Computed values

1. LiYHf2N4 (Cmcm): r2SCAN ΔE_hull 52 meV atom⁻¹, cohesive energy 6.47 eV atom⁻¹, mass per unit volume 9.09 g/cc, formation energy with SOC -1.771 eV atom⁻¹